Computed values

Q: What does mBEEF give for Ga2MgGeN4 [No. 6]?
A: The volume of the conventional unit cell is 92.08 Å³ and the number of formula units Z is 1.

Task: estimate the LC-ωPBE result for CrNaS2 [No. 164].
Answer: volume of the unit cell 70.11 Å³ and number of formula units Z 1

Task: estimate the DFT (LDA) result for TaMnGe4 [C2/m].
Answer: cell volume 172.0 Å³, number of formula units Z 2 and volume per atom 14.34 Å³

Q: What does DFT-r2SCAN give for AlMn [No. 131]?
A: The conventional cell volume (Z = 4) is 110.3 Å³ and the volume per atom is 13.79 Å³.

Q: What does DFT-PBEsol give for ZnMgSr2 [No. 160]?
A: The unit cell volume (hexagonal axes) is 441.5 Å³, the number of formula units Z is 3 and the volume per atom is 36.79 Å³.

Q: What does r2SCAN+rVV10 give for Tl2S5 [No. 19]?
A: The cell volume V is 719.3 Å³ and the number of formula units Z is 4.

Task: estimate the DFT-r2SCAN result for SnCoFe [No. 194].
Answer: volume of the conventional unit cell 85.82 Å³, number of atoms in the cell 6 and volume per atom 14.30 Å³

Q: What does PET-OMAD-S (machine-learned potential) give for half-Heusler SnCoTa?
A: The unit-cell volume is 204.2 Å³ and the number of atoms in the cell is 12.

Q: What does DFT-r2SCAN give for Ba2FeNbO6 [Fm-3m]?
A: The unit cell volume (40 atoms) is 534.4 Å³.

Q: What does MACE-MPA-0 (machine-learned potential) give for NaLiBi2O6 [R3]?
A: The cell volume V (hexagonal axes) is 391.7 Å³, the number of formula units Z is 3 and the volume per atom is 13.06 Å³.

Q: What does DFT-r2SCAN give for SrB2C2 [I4/mcm]?
A: The cell volume V (20 atoms) is 237.1 Å³.

Task: estimate the DFT-r2SCAN result for scheelite-type LaAsO4.
Answer: conventional cell volume 320.0 Å³ and number of formula units Z 4

Task: estimate the DFT-r2SCAN result for CuBSeS [No. 9].
Answer: cell volume V (16 atoms) 246.7 Å³

Q: What does DFT-PBE give for B2 ZnY [Pm-3m]?
A: The conventional cell volume (2 atoms) is 45.80 Å³ and the volume per atom is 22.90 Å³.

Q: What does DFT-r2SCAN give for Li4OI2 [No. 139]?
A: The cell volume V is 266.3 Å³, the number of formula units Z is 2 and the volume per atom is 19.02 Å³.

Task: estimate the r2SCAN+D4 result for eta-Sn4Au [No. 68].
Answer: conventional cell volume 502.6 Å³, number of atoms in the cell 20 and volume per atom 25.13 Å³

Q: What does optB86b-vdW give for TbBr [No. 166]?
A: The conventional cell volume (hexagonal axes) is 361.2 Å³, the number of formula units Z is 6 and the volume per atom is 30.10 Å³.

Q: What does r2SCAN+rVV10 give for Pb2BaBr2F4 [No. 139]?
A: The volume of the conventional unit cell (Z = 2) is 378.5 Å³.

Task: estimate the DFT-r2SCAN result for SnS2 [No. 225].
Answer: conventional cell volume 266.0 Å³ and number of atoms in the cell 12

Q: What does DFT-r2SCAN give for CsHgClF2 [I4/mcm]?
A: The unit cell volume (Z = 4) is 471.8 Å³.

Q: What does DFT-r2SCAN give for NiMnSi [No. 62]?
A: The cell volume is 143.6 Å³ and the number of atoms in the cell is 12.

Q: What does PET-OMat-S (machine-learned potential) give for PtHf3 [No. 223]?
A: The volume of the unit cell (Z = 2) is 157.8 Å³.

Task: estimate the PET-OMat-S (machine-learned potential) result for ScNiZn [Cmcm].
Answer: unit-cell volume 187.0 Å³ and number of atoms in the cell 12

Task: estimate the r2SCAN+rVV10 result for In4Cu2Fe [No. 139] (remark: not the ground state).
Answer: unit cell volume (14 atoms) 252.5 Å³ and volume per atom 18.03 Å³